First-principles data

At the GGA-PBEsol level, VCoSi (F-43m) shows a cell volume V (Z = 4) of 154.1 Å³. According to MACE-MPA-0 (machine-learned potential), α-quartz silica (P3221, no. 154) has a volume of the conventional unit cell of 120.3 Å³, a number of atoms in the cell of 9 and a volume per atom of 13.37 Å³. According to r²SCAN, Ga4Co4CaSr (F222, no. 22) has a unit cell volume of 702.9 Å³, a number of formula units Z of 4 and a volume per atom of 17.57 Å³. According to PET-OMAD-S (machine-learned potential), In2AsBi (P-4m2, no. 115) has a cell volume V of 102.7 Å³ and a number of atoms in the cell of 4. At the r²SCAN+rVV10 level, MgCs2GeBr6 (Fm-3m, no. 225) shows a unit cell volume of 1284 Å³, a number of atoms in the cell of 40 and a volume per atom of 32.11 Å³. According to r²SCAN+rVV10, BeBrF (P21/c) has a conventional cell volume (12 atoms) of 244.6 Å³ and a volume per atom of 20.38 Å³. At the r²SCAN level, RhCo2Mn3As3 (Amm2, no. 38) shows a conventional cell volume (18 atoms) of 249.1 Å³. At the B3LYP level, TaCl5 (C2/m) (remark: it relaxed far from the starting structure) shows a conventional cell volume (Z = 12) of 7456 Å³.